Mg2BiSbO6 (space group R-3, #148) by MS2 -> onset of the high-absorption region (α ≥ 10/μm) 3.357 eV, optical reflectivity at a wavelength of 589 nm 15.15 %, refractive index at 589 nm 2.275, extinction coefficient κ (λ = 589 nm) 0.000, refractive index at 193 nm 1.781, extinction coefficient κ (λ = 193 nm) 1.232
Sr2Ca2Bi2Se (space group I4/mmm, #139), at 2 GPa by ωB97X -> onset of the high-absorption region (α ≥ 10/μm) 4.801 eV, optical reflectivity at a wavelength of 589 nm 17.15 %, refractive index at 589 nm 2.414, extinction coefficient κ (λ = 589 nm) 0.000, refractive index at 193 nm 2.810, extinction coefficient κ (λ = 193 nm) 1.861
ordered Mg0.4Hg0.6S (space group I-4m2, #119) by DFT-PBEsol -> onset of the high-absorption region (α ≥ 10/μm) 2.189 eV, optical reflectivity at a wavelength of 589 nm 25.09 %, refractive index at 589 nm 2.944, extinction coefficient κ (λ = 589 nm) 0.407, refractive index at 193 nm 2.305, extinction coefficient κ (λ = 193 nm) 1.874
ZnSiO3 (space group Cmcm, #63) by DFT-r2SCAN -> onset of the high-absorption region (α ≥ 10/μm) 5.404 eV, optical reflectivity at a wavelength of 589 nm 10.20 %, refractive index at 589 nm 1.938, extinction coefficient κ (λ = 589 nm) 0.000, refractive index at 193 nm 2.178, extinction coefficient κ (λ = 193 nm) 0.337; vs expt.: ZnSiO3 (amorphous): refractive index 1.65 (at 589 nm)
Ni2In-type SrF2, at 6 GPa by DFT-r2SCAN -> onset of the high-absorption region (α ≥ 10/μm) 8.470 eV, optical reflectivity at a wavelength of 589 nm 5.051 %, refractive index at 589 nm 1.580, extinction coefficient κ (λ = 589 nm) 0.000, refractive index at 193 nm 1.702, extinction coefficient κ (λ = 193 nm) 0.000; vs expt.: SrF2 (Fm-3m) at ambient pressure: refractive index 1.429 (at 2000 nm)
HgSiO3 (space group R-3c) by DFT-r2SCAN -> onset of the high-absorption region (α ≥ 10/μm) 3.535 eV, optical reflectivity at a wavelength of 589 nm 14.72 %, refractive index at 589 nm 2.245, extinction coefficient κ (λ = 589 nm) 0.004, refractive index at 193 nm 2.224, extinction coefficient κ (λ = 193 nm) 0.571
Sn3HfS3Se5 (space group P3m1, #156) by rev-vdW-DF2 -> onset of the high-absorption region (α ≥ 10/μm) 1.629 eV, optical reflectivity at a wavelength of 589 nm 39.81 %, refractive index at 589 nm 4.078, extinction coefficient κ (λ = 589 nm) 1.146, refractive index at 193 nm 1.431, extinction coefficient κ (λ = 193 nm) 2.418
rhombohedral double perovskite Ba2BiSbO6, +1% (0001) biaxial strain, out-of-plane dimension fixed by DFT-r2SCAN -> onset of the high-absorption region (α ≥ 10/μm) 3.221 eV, optical reflectivity at a wavelength of 589 nm 16.27 %, refractive index at 589 nm 2.352, extinction coefficient κ (λ = 589 nm) 0.000, refractive index at 193 nm 2.132, extinction coefficient κ (λ = 193 nm) 0.881